When K2HgZn2H6 (P-1) is calculated with r²SCAN, the electron effective mass is 0.52 electron masses.

We ran r²SCAN on perovskite-type LuRh3B and found that its elastic constant (C11) is 388 GPa, its elastic constant (C12) is 112 GPa and its elastic constant (C44) is 81.0 GPa.

When TaVWMo (Cmmm) is calculated with GGA-PBEsol, the volume is 15.3 Å³ per atom.

We ran r2SCAN+rVV10 on Sn2WO5 (P2_1/c) and found that its isochoric specific heat at 298 K is 0.314 J/(g K).